Simulation summary

Formula & Space group & Case & Theory & Remark & Result & measured \\
\hline
IGZO glass (Zn:In:Ga = 62:24:14) & - & - & r2SCAN+rVV10 & a learned potential made the glass & vibrational contribution to the entropy at room temperature 2.75 k_B per atom; E$_{ZPE}$ 59.8 meV atom⁻¹ & - \\
Ti$_3$FeS$_6$ & R$\bar{3}$, #148 & - & PBEsol+DMFT & - & Sommerfeld coefficient γ 26.13 mJ/(mol K²) & Fe0.3333TiS2 (alloy): Sommerfeld coefficient = 30 mJ/(mol K²) \\
Zr$_2$Nb$_9$ & C2/m, #12 & - & PBEsol+DMFT & - & Sommerfeld coefficient γ 40.36 mJ/(mol K²) & - \\
Ti$_3$GeN$_2$ & P6$_3$/mmc, #194 & - & PBEsol+DMFT & - & Sommerfeld coefficient γ 7.830 mJ/(mol K²) & - \\
ZrTaAlC & P$\bar{6}$m2, #187 & - & DFT (r2SCAN) & - & E_above_hull 71 meV atom⁻¹; cohesive energy 6.88 eV/atom; DOS at E$_F$ 0.40 per eV per atom; unenhanced Sommerfeld coefficient γ 3.76 mJ/(mol K²); ρ 8.27 g/cm³; E$_{form}$ (SOC) -0.671 eV/atom & - \\
ordered CaMg$_{0.5}$Cd$_{1.5}$Sb$_2$ & Cm, #8 & - & DFT-PBEsol & - & mean coefficient of linear thermal expansion at room temperature 14.41 ppm/°C; Grüneisen parameter at room temperature 1.331; Cp (300 K) 122.95 J/(mol K); entropy at 298.15 K 215.95 J/(mol K) & - \\
Nb$_4$V$_2$Si$_5$ & Ibam, #72 & - & DFT (r2SCAN) & - & constant-volume heat capacity at 50 K 29 J/(mol K); constant-volume heat capacity at 100 K 109 J/(mol K); constant-volume heat capacity at 200 K 202 J/(mol K); constant-volume heat capacity at 298 K 238 J/(mol K); constant-volume heat capacity at 600 K 264 J/(mol K); constant-volume heat capacity at 1000 K 271 J/(mol K) & - \\
Y$_2$Ni$_2$Zn & Immm, #71 & [100], [010] shear strain component = +2.25% & PBEsol+DMFT & - & Sommerfeld coefficient γ 8.890 mJ/(mol K²) & - \\
Ti$_3$Pd$_4$ & I4/mmm, #139 & - & r2SCAN, harmonic & - & r2SCAN ratio of the top to the bottom of the first phonon gap (1 if gapless) 1.08; r2SCAN zero-point vibrational energy 28.8 meV atom⁻¹; r²SCAN-calculated S$_{vib}$ at 298 K 249.9 J/(mol K) & - \\
ordered ScAs$_{0.75}$Sb$_{0.25}$ & Cmmm, #65 & - & PET-OMAD-S (machine-learned potential) & - & lowest zone-centre optic mode frequency (negative when imaginary) 90.00 cm-1; mean coefficient of linear thermal expansion at room temperature 11.54 ppm/°C; Grüneisen parameter at room temperature 1.511; Cp (300 K) 47.52 J/(mol K); entropy at 298.15 K 62.66 J/(mol K) & - \\
Ca$_3$ZrO$_5$ & C2/m, #12 & - & PET-MAD, harmonic, at constant volume, on a structure that the potential relaxed and DFT didn't & - & harmonic vibrational heat capacity at T = 298 K using a machine-learning force field (MLFF) 181.8 J/(mol K) & - \\
La2Mn2C3 & C2/m & - & DFT (r2SCAN) & - & E_above_hull 84 meV atom⁻¹; cohesive energy 5.52 eV/atom; DOS at E$_F$ 0.46 per eV per atom; unenhanced Sommerfeld coefficient γ 7.63 mJ/(mol K²); ρ 6.65 g/cm³ & - \\
DyFe6Ge6 & Cmcm, no. 63 & - & DFT (r2SCAN) & - & E_above_hull 0.0 meV atom⁻¹; DOS at E$_F$ 0.35 per eV per atom; unenhanced Sommerfeld coefficient γ 10.8 mJ/(mol K²); ρ 8.38 g/cm³; total moment (4f moments not included) 0.00 μB per formula unit & - \\
Fe$_3$CuSb$_8$ & P2/m, #10 & - & DFT (r2SCAN) & - & E_above_hull 81 meV atom⁻¹; cohesive energy 3.11 eV/atom; DOS at E$_F$ 0.35 per eV per atom; unenhanced Sommerfeld coefficient γ 10.0 mJ/(mol K²); ρ 7.80 g/cm³; E$_{form}$ (SOC) 0.082 eV/atom & - \\
Th$_2$MgRuTl & P2$_1$/m, #11 & - & DFT (r2SCAN) & - & E_above_hull 0.0 meV atom⁻¹; cohesive energy 4.76 eV/atom; DOS at E$_F$ 0.59 per eV per atom; unenhanced Sommerfeld coefficient γ 6.95 mJ/(mol K²); ρ 9.96 g/cm³; E$_{form}$ (SOC) -0.390 eV/atom & - \\
Ba$_2$AuGa & P2$_1$/m, #11 & - & DFT (r2SCAN) & - & E_above_hull 43 meV atom⁻¹; cohesive energy 3.18 eV/atom; DOS at E$_F$ 0.46 per eV per atom; unenhanced Sommerfeld coefficient γ 4.36 mJ/(mol K²); ρ 6.54 g/cm³; E$_{form}$ (SOC) -0.603 eV/atom & - \\